Calculated properties

formula & method & shortest distance across [Å] & interface dipole [eV] \\
\hline
PtTe$_{2}$ (0001) [P$\bar{3}$m1]/RbTbS$_{2}$ (0001) [R$\bar{3}$m] interface & r2SCAN+rVV10 & 3.80 & 2.60 \\